At the SOGGA level, PdCoSi2 [Pmn2_1] (m/n superlattice, m = 2, n = 2) shows a density of states within about 0.4 eV of the Fermi level of 0.334 states/eV per atom.

According to r2SCAN meta-GGA, Ga5Mg [R32] (remark: doubtful) has a density of states within about 0.4 eV of the Fermi level of 0.329 states/eV per atom.

According to PBEsol+SOC, CoPt4Ge3 [I4/mmm] has a density of states within about 0.4 eV of the Fermi level of 0.686 states/eV per atom, a largest spin moment on one atom of 1.441 μB and a largest orbital moment on one atom, in size of 0.014 μB.

According to r2SCAN+SOC, Cu2La2O5 [Pbam] ((001) biaxial strain, ε = -1.2%) has a density of states within about 0.4 eV of the Fermi level of 0.236 states/eV per atom.

According to GGA-PBEsol, V15Fe [Cmmm] (at 8 GPa) has a density of states within about 0.4 eV of the Fermi level of 1.360 states/eV per atom.

According to DFT-LDA, a neutral Pt-site vacancy (site 4 of 7) in Pt13Fe3 [Amm2] (32-site supercell) has a density of states within about 0.4 eV of the Fermi level of 1.095 states/eV per atom, a spin polarisation near the Fermi level of -14.98 %, a net spin moment of the cell of 25.54 μB and a largest spin moment on one atom of 3.205 μB.

At the AM05 level, a substitutional W impurity at the Ti site in Cu2TiHfGe4 [P4mm] (site fraction 1/4) shows a density of states within about 0.4 eV of the Fermi level of 0.314 states/eV per atom.

At the N12 level, Ni2RhCo3Al2 [Fmmm] shows a density of states within about 0.4 eV of the Fermi level of 1.276 states/eV per atom, a spin polarisation near the Fermi level of -43.95 % and a largest spin moment on one atom of 1.237 μB.

According to GGA-PBEsol, a neutral Ge-on-Fe antisite (site 1 of 3) in Fe12CoGe3 [Pm-3m] (32-atom cell) has a density of states within about 0.4 eV of the Fermi level of 0.967 states/eV per atom, a spin polarisation near the Fermi level of -17.96 %, a net spin moment of the cell of 44.79 μB and a largest spin moment on one atom of 2.520 μB.

According to r2SCAN meta-GGA, a substitutional In impurity at the Al site in MnAl (manganese aluminum) [P4/mmm] (site fraction 1/16) has a density of states within about 0.4 eV of the Fermi level of 0.511 states/eV per atom, a spin polarisation near the Fermi level of -42.55 %, a net spin moment of the cell of 41.38 μB and a largest spin moment on one atom of 2.721 μB.

According to HSE06+D3(BJ), Ta4Mo4S2Se13I [Cm] has a density of states within about 0.4 eV of the Fermi level of 0.315 states/eV per atom.

According to r2SCAN meta-GGA, Ga substituting for Sn in MnSn2SbO8 [Cmmm] (1 in 4) has a density of states within about 0.4 eV of the Fermi level of 0.068 states/eV per atom, a spin polarisation near the Fermi level of 93.56 %, a net spin moment of the cell of 7 μB and a largest spin moment on one atom of 3.422 μB.

At the r2SCAN meta-GGA level, a substitutional Bi impurity at the As site (next to 6 Zr) in Zr3HfSb2As2 [P3m1] (site fraction 1/8) shows a density of states within about 0.4 eV of the Fermi level of 0.337 states/eV per atom.

At the OFR2 level, Cu4Ni3 [I4/mmm] shows a density of states within about 0.4 eV of the Fermi level of 0.887 states/eV per atom, a spin polarisation near the Fermi level of -29.55 % and a largest spin moment on one atom of 0.486 μB.

According to optPBE-vdW, the neutral Si self-interstitial in Ge2Si5C5 [P3m1] (48-site supercell) has a density of states within about 0.4 eV of the Fermi level of 0.100 states/eV per atom.

At the OFR2 level, HfTiF6 [Fm-3m] shows a density of states within about 0.4 eV of the Fermi level of 0.452 states/eV per atom, a spin polarisation near the Fermi level of 99.88 % and a largest spin moment on one atom of 1.573 μB.